At the DFT-HSE06 level, MgLa2SiO6 (space group C2/m) shows a theoretical minimum vertical band gap of 5.289 eV.
At the DFT-r2SCAN level, Mg2RuH6 (space group No. 225) (under uniaxial strain of -1% in the [111] direction) shows a theoretical minimum vertical band gap of 3.505 eV.
According to B1WC, NbVO5 (space group No. 129) (at 6 GPa) has a theoretical minimum vertical band gap of 3.075 eV.
According to r2SCAN+rVV10, Pb5HgS3Te3 (space group P3m1) has a theoretical minimum vertical band gap of 0.769 eV.
At the SCAN level, NaTaSe2 (space group No. 187) shows a theoretical minimum vertical band gap of 1.348 eV.
At the GW (G0W0@r2SCAN) level, KBeAs (space group No. 187) (fixed KBeP cell) shows a theoretical minimum vertical band gap of 1.999 eV.
At the TPSSh level, Cs2UO2I4 (space group No. 12) shows a theoretical minimum vertical band gap of 2.049 eV.
According to DFT-HSE06, LiAuSe (space group No. 63) has a theoretical minimum vertical band gap of 2.288 eV.
At the r2SCAN+D3(BJ) level, PSeCl (space group No. 11) (fixed AsSeCl cell) shows a theoretical minimum vertical band gap of 0.682 eV.
In the lab, MgTe (P63mc) shows a band gap of 3.49 eV (β, wurtzite, direct). At the r2SCAN0 level, wurtzite magnesium telluride (space group No. 186) shows a theoretical minimum vertical band gap of 4.410 eV.
At the HSE06+D3(BJ) level, C6H8N2O2 (space group No. 14) shows a theoretical minimum vertical band gap of 3.244 eV.
According to HISS+SOC, Pb4Se2STe (space group No. 8) (remark: doubtful: the k-points may have missed a band edge, or a crossing of bands) has a theoretical minimum vertical band gap of 0.812 eV.
At the DD-RSH-CAM level, Zr2TaNbO8F2 (space group No. 3) (+0.75% biaxial strain parallel to (001)) shows a theoretical minimum vertical band gap of 6.317 eV.
According to HLE16, Ba2Bi2O2Se3 (space group No. 12) has a theoretical minimum vertical band gap of 1.967 eV.
According to DFT-HSE06, RbLaSnBr6 (space group No. 149) (+1% biaxial strain parallel to (11-20)) has a theoretical minimum vertical band gap of 4.320 eV.
According to B1WC, In3GaP3As (space group No. 25) has a theoretical minimum vertical band gap of 1.139 eV.
According to PBE0, CdZrF6 (cadmium hexafluorozirconate) (space group No. 148) has a theoretical minimum vertical band gap of 9.413 eV.
At the GW (G0W0@r2SCAN) level, C14H16Cl2N2O6 (space group No. 2) (at 1 GPa) shows a theoretical minimum vertical band gap of 4.021 eV.
According to mBEEF, CuAlCOCl4 (space group No. 2) (under uniaxial strain of +0.5% in the [100] direction) (remark: doubtful: the cell may not be fully relaxed) has a theoretical minimum vertical band gap of 4.173 eV.
According to DFT-HSE06, Cs3KAg2As2 (space group No. 6) (fixed Cs3KAg2P2 cell) has a theoretical minimum vertical band gap of 1.595 eV, a hole eff. mass (directional harmonic avg.) of 1.577 m0, an arithmetic mean of the Voigt and Reuss shear moduli of 8.22 GPa, a Young's modulus E in the Hill approximation of 21.96 GPa, a Poisson's ratio (Hill) of 0.336 and a polycrystalline P-wave velocity of 2.610 km/s.
At the DFT-HSE06 level, BaCa2Sc4O9 (space group No. 166) shows a theoretical minimum vertical band gap of 3.887 eV.
In experiments on HfO2 (phase not stated), the smallest direct gap is 5.9 eV. According to revM06, HfO2 (space group Pbcn) has a theoretical minimum vertical band gap of 8.512 eV.
At the DFT (LDA) level, calcite calcium carbonate (at 8 GPa) shows a theoretical minimum vertical band gap of 5.166 eV.
According to evGW0@r2SCAN, Rb2TlI3 (space group No. 71) has a theoretical minimum vertical band gap of 5.699 eV.
At the DFT-HSE06 level, alpha-GeTe (space group R3m) (+3.6% shear strain between [11-20] and [1-100]) shows a theoretical minimum vertical band gap of 1.097 eV.
At the DFT-HSE06 level, Sc2In2GaN5 (space group R3m) shows a theoretical minimum vertical band gap of 2.539 eV.
According to DFT-HSE06, K2Sr2AsP (space group No. 115) (fixed K2Ba2AsP cell) has a theoretical minimum vertical band gap of 1.538 eV.
At the DFT-r2SCAN level, glaserite-type K3ScV2O8 shows a theoretical minimum vertical band gap of 3.638 eV.
Measurements on La2O3 (C-form, Ia-3) find an optical gap of 5.6 eV (film, onset of strong absorption, UV absorption edge). At the evGW0@r2SCAN level, A-type lanthana shows a theoretical minimum vertical band gap of 5.867 eV.
At the rSCAN level, YSc3In2N6 (space group No. 38) (-3.6% biaxial strain parallel to (001)) shows a theoretical minimum vertical band gap of 1.292 eV.
According to HSE12s, BaAuN (space group No. 15) has a theoretical minimum vertical band gap of 0.792 eV.
According to DFT-HSE06, Al3NAs2 (space group I-4m2) has a theoretical minimum vertical band gap of 0.981 eV.